First-principles data

## K2NaRhH6 (potassium sodium rhodium hydride) (P-3m1)
rev-vdW-DF2 results
unit cell volume: 162.9 Å³
number of formula units Z: 1

## MoIrRh3Ni3 intermetallic (P-4m2)
PBEsol results
unit cell volume (Z = 1): 101.4 Å³
volume per atom: 12.68 Å³

## Ac2AlTiO6 (I4/mmm)
HSE06 results
unit cell volume: 242.4 Å³
number of atoms in the cell: 20
volume per atom: 12.12 Å³

## indium arsenide (P6_3/mmc)
PBEsol results
unit cell volume: 91.20 Å³
number of formula units Z: 2
volume per atom: 22.80 Å³

## ScNb2Mn3 intermetallic (P4/mmm)
r2SCAN results
remark: doubtful: the run may have ended in a false, metastable or unconverged electronic or spin state
unit cell volume: 91.06 Å³
number of atoms in the cell: 6
volume per atom: 15.18 Å³

## W2GaC (P63/mmc)
PBEsol results
unit cell volume: 104.7 Å³
number of atoms in the cell: 8

## Y2ScGaN4 (yttrium scandium gallium nitride) (Fmmm)
MACE-MPA-0 (machine-learned potential) results
unit cell volume: 817.7 Å³
number of formula units Z: 8

## YScGaN3 (yttrium scandium gallium nitride) (P3m1)
LAK results
unit cell volume (6 atoms): 72.39 Å³
volume per atom: 12.07 Å³

## silicon carbide (P6_3/mmc)
PBEsol results
unit cell volume: 33.40 Å³
number of atoms in the cell: 4

## P2Se5 (P21/c)
HSEsol results
unit cell volume: 754.6 Å³
number of atoms in the cell: 28

## TiPtSi (titanium platinum silicide) (P-62m)
BLYP results
unit cell volume: 142.8 Å³
number of formula units Z: 3

## NpBi2 intermetallic (Cmce)
r2SCAN results
unit cell volume: 757.9 Å³
number of formula units Z: 8